According to r²SCAN, B<sub>2</sub>Co<sub>4</sub>MnSi (space group I4/mcm, No. 140) has a volume of the conventional unit cell (Z = 4) of 308.5 Å³.
According to r²SCAN+D4, SeTa (space group R-3m, No. 166) has a unit cell volume (hexagonal axes, Z = 6) of 255.7 Å³.
According to r²SCAN, SrLa2Al3O9 (space group P-3m1) has a volume of the conventional unit cell (15 atoms) of 163.2 Å³.
At the AM05 level, InPd<sub>3</sub>Pt<sub>4</sub> (space group I4/mmm, No. 139) shows a unit-cell volume of 242.8 Å³ and a number of atoms in the cell of 16.